First-principles data

triclinic ordered In₀.₅Ga₀.₅SbO₄ (P1̄, no. 2) by HSE12s => harmonic mean of the directional hole effective masses 1.399 m_e, Voigt–Reuss–Hill shear modulus 108.5 GPa, Hill-averaged Young's modulus 278.6 GPa, maximum phonon frequency at Γ (simulation cell) 837.6 cm^-1, mixing energy relative to GaSbO₄ and InSbO₄ in the P21/c structure 15.44 meV per atom, ν (Hill average) 0.284
rhombohedral ScTi₃Mo₂C₆ (101̄4) (R3̄m, no. 166) by r2SCAN => γ_surf 2.35 J/m²
lithium metaplumbate, (010)-oriented film, ~14 Å thick, outermost Pb replaced by Zr by PBEsol => computed VBM–CBM gap 0.54 eV
tetragonal NiAgIn₄ (P4/mmm, no. 123) by PBEsol => lowest zone-center optical phonon frequency (negative if imaginary) 73.29 cm^-1
triclinic YbPt(CO₃)₂ (P1̄, no. 2) by r2SCAN => maximum ρλ over the transport axes 510 ×10⁻¹⁶ Ω m², charge-current spin polarization P_j 100 %
rhombohedral ordered Cd₀.₅Hg₀.₅Se₀.₂₅Te₀.₇₅ (R3̄m, no. 166) by PBEsol => enthalpy of formation -0.16 eV per atom
CaMgNiGe2 (I-4m2) by r2SCAN => L* (CIELAB colour) 74, CIELAB a* -5, b* (CIELAB color) -3, chroma C* 6
monoclinic RbCoC₄O₄ (C2/c, no. 15) by r2SCAN => hull distance 257 meV per atom, crystal binding energy relative to isolated atoms 5.62 eV per atom, crystallographic density D_x 2.24 g cm⁻³
monoclinic BiMnFeAmO₆ (P2₁, no. 4) by r2SCAN+U => density-of-states mass of conduction electrons 1.2 m_e, N_C (300 K) 3.4e+19 per cm³, energy offset of the next same-spin conduction band 0.86 eV, energy of the opposite-spin conduction band minimum above the CBM 0.19 eV, effective hole mass 32 m_e, hole density-of-states effective mass 17 m_e
tetragonal Co₃NiAl₄ (P4/mmm, no. 123) by r2SCAN => ε″ (interband, 0.5 eV) 59, ε″ (interband, 0.75 eV) 27, ε″ (interband, 1 eV) 20, ε″ (interband, 1.25 eV) 17, ε″ (interband, 1.5 eV) 14, ε″ (interband, 2 eV) 13
largely disordered AlZn on amorphous HfO2 with 4.5 O/nm² between them by r2SCAN (remark: a learned potential made the glass; this method failed its lab check) => gate electrode EWF 3.703 eV
Zr2Ag on β-Ga2O3(100) by r2SCAN => specific interfacial energy -4.43 J/m²
CrNb2O6 (C2/m) by r2SCAN+U shifted to the HSE06 gap => computed offset of the absorption onset above the band gap 0.00 eV, E_onset (direct absorption, α = 10/μm) 2.45 eV, coefficient of direct absorption for 589 nm light 0.00 per μm, limiting efficiency of a 0.5-micrometre-thick solar cell based on the direct absorption spectrum 14.5 %
cubic Fe(100)/rhombohedral CuCrO₂(11̄02) junction by r2SCAN+rVV10 (remark: this method failed a lab check: work of separation) => ideal work of separation 2.08 J/m²
hexagonal SrCuAs (P6₃/mmc, no. 194), 600 K by r2SCAN => lattice thermal conductivity κ_L 2.6 W m-1 K-1, phonon thermal conductivity of the isotopically pure crystal 2.6 W m-1 K-1, lattice thermal conductivity including grain-boundary scattering (100 nm grains) 2.1 W m-1 K-1, lattice heat diffusivity 1.4 mm²/s, isochoric volumetric heat capacity 1.84 MJ/(m³ K), specific-heat-weighted anharmonic phonon linewidth in percent of frequency 3.3
Ba3IrN3 (P63/m) by r2SCAN => interstitial electron count per f.u. 0.13
triclinic Ag₂Te₄O₁₁ (P1̄, no. 2) by r2SCAN => bulk modulus B_0 92 GPa
orthorhombic Ca₂VO₄Cl (Pbcm, no. 57), vanadium-on-calcium antisite, 4d position, fractional coordinates 0.36, 0.53, 0.25, optimal growth conditions for forming this defect by r2SCAN with HSE06 band edges => formation energy for E_F in the middle of the band gap 1.50 eV
monoclinic La₄BiPSe₂ (P2/m, no. 10) by r2SCAN+rVV10 => mean net atomic charge of La from Bader analysis 1.59 e, mean net atomic charge of Bi from Bader analysis -1.58 e, mean net atomic charge of P from Bader analysis -1.87 e, mean net atomic charge of Se from Bader analysis -1.46 e
hexagonal scandium monoselenide (P6₃/mmc, no. 194) by r2SCAN => stiffness coefficient c11 148 GPa, stiffness coefficient c12 50.5 GPa, stiffness coefficient c13 50.8 GPa, stiffness coefficient c33 149 GPa, stiffness coefficient c44 39.7 GPa
tetragonal ordered Sr₀.₅Ca₀.₅MoO₄ (I4̄m2, no. 119), holes in the valence band by r2SCAN+SOC (remark: The holes are so heavy that they may hop rather than move in bands, which the calculation assumes) => Seebeck coefficient (1e+18 cm⁻³ doping, 300 K) 812 μV/K, Seebeck coefficient (1e+19 cm⁻³ doping, 300 K) 614 μV/K, Seebeck coefficient (1e+20 cm⁻³ doping, 300 K) 416 μV/K, Seebeck coefficient (1e+21 cm⁻³ doping, 300 K) 223 μV/K
monoclinic BYF (C2/m, no. 12), 300 K by r2SCAN => cutoff frequency for 50% of the phonon heat transport in 100 nm grains 76 cm^-1, cutoff frequency for 90% of the phonon heat transport in 100 nm grains 266 cm^-1
SrCu3Mn4O12 (Im-3) by r2SCAN+U => enthalpy of formation -1.71 eV per atom
cubic MgSe₂(110) contacted by cubic ScPt(110) by r2SCAN+rVV10 with HSE06 band edges (remark: this method failed a lab check: a barrier's change between two metals on one substrate) => Schottky barrier to the conduction band 0.61 eV, Schottky barrier to the valence band 2.05 eV
rhombohedral TlNi(CO₃)₂ (R3̄, no. 148) by r2SCAN+U => cell volume per atom 11.2 Å^3/atom
Mg2InC (P63/mmc) by r2SCAN => net magnetic moment μ 0.00 μB/atom
YScNi2B2C2 (P4mm) by r2SCAN => carbon 2p occupation number per atom 3.3, occupied C 2p band center relative to the Fermi level -2.95 eV
monoclinic Zr₄PdPtSi₄ (C2/m, no. 12) by r2SCAN+SOC => cell volume per atom 16.9 Å^3/atom
Ba3MnTa4O15 (P4/mbm) by r2SCAN+U => electron band mass 0.63 m_e
orthorhombic MnRuCu₃As (Pmc2₁, no. 26) by r2SCAN => cell volume per atom 13.2 Å^3/atom
orthorhombic ScTi₂Nb₃Mo₃Ga₃ (Cmm2, no. 35) by PBEsol (remark: doubtful: it relaxed to a cell whose proportions differ from the given one's by over 8%) => cell volume per atom 16.1 Å^3/atom
cristobalite-type BAsO4 (I-4) by fully quasi-harmonic phonons in HSE06 (with r2SCAN's k-mesh correction) => HSE06 fully quasi-harmonic mean linear CTE at 300 K 4.9 ×10⁻⁶ K⁻¹